DFT results

With r2SCAN+U+rVV10, we obtain for MnBr2 (space group R-3m, No. 166) a conventional cell volume (hexagonal axes, 9 atoms) of 242.5 Å³. With r²SCAN, we obtain for KCu2NbS4 (space group Ama2, No. 40) a conventional cell volume (Z = 4) of 754.6 Å³ and a volume per atom of 23.58 Å³. Calculations on MoNbN2 (space group P4/mmm, No. 123) with PBEsol yield a conventional cell volume (Z = 1) of 40.77 Å³. Calculations on Co5Ni7 (space group Cmmm, No. 65) with r²SCAN yield a conventional cell volume of 254.2 Å³ and a number of formula units Z of 2. With r²SCAN, we obtain for HgIn4P4S (space group R3m, No. 160) a conventional cell volume (hexagonal axes) of 774.3 Å³, a number of formula units Z of 3 and a volume per atom of 25.81 Å³. With r2SCANh, we obtain for MgZn3O4 (space group Pm-3m, No. 221) a conventional cell volume of 76.32 Å³ and a number of atoms in the cell of 8. Calculations on Pb3O4 (space group Pbam, No. 55) with r2SCAN+rVV10 yield a conventional cell volume of 231.3 Å³ and a number of formula units Z of 2. With vdW-DF-cx, we obtain for FeCoMnNi (space group Pmmm, No. 47) (remark: not the ground state) a conventional cell volume (4 atoms) of 41.68 Å³ and a volume per atom of 10.42 Å³. Calculations on CuAg (space group P-3m1, No. 164) with EAM (force field) yield a conventional cell volume of 59.62 Å³, a number of atoms in the cell of 4 and a volume per atom of 14.90 Å³. Calculations on Cd3Zn4Te7 (space group R3m, No. 160) with HSEsol+SOC yield a conventional cell volume (hexagonal axes) of 1280 Å³, a number of atoms in the cell of 42 and a volume per atom of 30.47 Å³. Calculations on PdF4 (space group Cmce) with r2SCAN+rVV10 yield a conventional cell volume of 232.6 Å³ and a number of formula units Z of 4. Calculations on RbTaO3 (space group P4mm, No. 99) with r²SCAN yield a conventional cell volume of 81.10 Å³ and a number of atoms in the cell of 5.